Simulation summary

[r2SCAN+rVV10] Cu2NS4 in C2/m: exfoliation energy = 8.0 meV/Å²
[DFT (r2SCAN)] tetragonal intermetallic V3Mn2Ru in P4/mmm: mean spins with what they induce (Mn) = 2.57 μB
[DFT (r2SCAN)] orthorhombic TeO3 in Pnma: gap slope with pressure = 56.0 meV/GPa, calculated gap slope with log volume = -6.51 eV, calculated least direct gap slope with log volume = -7.61 eV, hydrostatic bulk modulus = 116 GPa
[DFT (r2SCAN)] Ta4RhSi in P4/mcc: mean Bader charge (Ta) = 0.75 e, mean Bader charge (Rh) = -1.59 e, mean Bader charge (Si) = -1.40 e
[r2SCAN+rVV10 shifted to the HSE06 gap] CdZnTe2 in Cm: calculated onset above band gap = 0.08 eV, onset of direct absorption at 10 per μm = 3.00 eV, direct absorption at 589 nm = 2.9 per μm, efficiency of an ideal solar cell 0.5 μm thick by direct absorption = 23.5 %
[DFT (r2SCAN)] orthorhombic BaYAuSi3 (barium yttrium gold silicide) in Fmmm: field gradient Vzz (Ba) = 1.94 ×10²¹ V/m², field gradient's asymmetry (Ba) = 0.29, quadrupole coupling size (Ba) = 11.1 MHz, highest NQR line (Ba) = 5.61 MHz, field gradient Vzz (Y) = -1.01 ×10²¹ V/m²
[DFT (r2SCAN)] P2S3 in Pmn21, sheet, 4 layers: surface ionization energy = 6.28 eV
[r2SCAN+rVV10] monoclinic intermetallic InAu2Bi in Pm, Au_i[0] center, 24 atoms per supercell: density of states within about 0.4 eV of the Fermi level = 0.347 states/eV per atom
[DFT (r2SCAN)] tetragonal Mn5Sc2S8 (manganese scandium sulfide) in I4/mmm: volume = 18.4 Å³ per atom
[DFT (r2SCAN)] tetragonal intermetallic Ti3IrGa2 in P4/mmm: nearest neighbours (Ti–Ga) = 2.71 Å, nearest neighbours (Ti–Ir) = 2.72 Å
[r2SCAN+rVV10 with HSE06 band edges] In4AsP3 in P-43m, In vacancy: transition level above valence band (+3/+1) = 0.12 eV, transition level below conduction band (+3/+1) = 1.02 eV, transition level above valence band (-2/-3) = 0.86 eV, transition level below conduction band (-2/-3) = 0.28 eV
[r2SCAN+U] tetragonal AlCrMoO6 (aluminum chromium molybdenum oxide) in P4_2nm: energy above hull = 33 meV/atom, density = 5.02 g/cm³